Calculated properties

When Hf4CdZn (Cmmm) is calculated with DFT (r2SCAN), the volume of the conventional unit cell (12 atoms) is 247.6 Å³.
When CoAsTe (P21/c) is calculated with DFT (PBEsol), the unit-cell volume (12 atoms) is 214.7 Å³.
When ferroelectric lithium niobate (R3c) is calculated with SevenNet-l3i5 (machine-learned potential), the cell volume V (hexagonal axes) is 333.5 Å³ and the number of formula units Z is 6.
When Fe2MoO6 (P42/mnm) is calculated with r2SCAN+U, the unit cell volume (18 atoms) is 191.9 Å³ and the volume per atom is 10.66 Å³.
When URu3B2 (P6/mmm) is calculated with PET-OMat-S (machine-learned potential), the unit-cell volume (Z = 1) is 77.75 Å³ and the volume per atom is 12.96 Å³.
When RbK2NaBr4 (P2/m) is calculated with DFT (r2SCAN), the unit cell volume (8 atoms) is 281.6 Å³ and the volume per atom is 35.20 Å³.
When Al (Fm-3m) is calculated with DFT (r2SCAN), the cell volume is 63.46 Å³ and the number of atoms in the cell is 4.
We ran DFT (PBE) on YNi2B2C (yttrium nickel borocarbide) (I4/mmm) and found that its conventional cell volume is 130.8 Å³ and its number of atoms in the cell is 12.
We ran DFT (PBEsol) on SnAl5 (C2/m) and found that its conventional cell volume (Z = 2) is 217.5 Å³.
When LiPd2Sn (Fm-3m) is calculated with DFT-LDA, the cell volume V (Z = 4) is 238.2 Å³.
We ran r2SCAN+rVV10 on K3TiS4 (P3) and found that its cell volume (16 atoms) is 456.3 Å³ and its volume per atom is 28.52 Å³.
When RhNiMg2 (P4/mmm) is calculated with OFR2, the unit-cell volume is 56.08 Å³ and the number of atoms in the cell is 4.
We ran DFT (PBEsol) on GdAuSn (P63mc) and found that its unit cell volume is 139.1 Å³ and its number of formula units Z is 2.
We ran DFT (r2SCAN) on TlPr(SeO4)2 (R-3) and found that its volume of the unit cell (hexagonal axes) is 604.4 Å³ and its number of atoms in the cell is 36.
We ran hybrid DFT (HSE06) on Sr5GeAs2 (Pnma) and found that its unit cell volume is 1103 Å³ and its number of formula units Z is 4.
When C12H16NiO2Te8 (P-1) is calculated with rVV10, the unit-cell volume (Z = 1) is 569.6 Å³ and the volume per atom is 14.60 Å³.
When ZrRuNb2N4 (P-6m2) is calculated with DFT (r2SCAN), the unit cell volume is 86.74 Å³ and the number of atoms in the cell is 8.
When NbS2Br2 (P-1) is calculated with r2SCAN+rVV10, the unit cell volume (10 atoms) is 244.6 Å³.
When thortveitite-type indium germanate is calculated with DFT (r2SCAN), the conventional cell volume is 285.4 Å³ and the number of atoms in the cell is 22.
We ran MACE-MPA-0 (machine-learned potential) on YOs2GeP (I4mm) and found that its unit cell volume is 168.9 Å³, its number of formula units Z is 2 and its volume per atom is 16.89 Å³.
When InSb2 (P-3m1) is calculated with MS2, the volume of the conventional unit cell (3 atoms) is 82.87 Å³.
When CoSbS (cobalt antimony sulfide) (P2_13) is calculated with r2SCANh, the volume of the unit cell is 197.5 Å³ and the number of atoms in the cell is 12.
We ran DFT (PBEsol) on Sr5OSe4 (I4/mmm) and found that its volume of the conventional unit cell is 552.8 Å³ and its number of atoms in the cell is 20.
We ran DFT (r2SCAN) on NaCuH3 (I4/mmm) and found that its unit cell volume is 166.6 Å³, its number of formula units Z is 4 and its volume per atom is 8.330 Å³.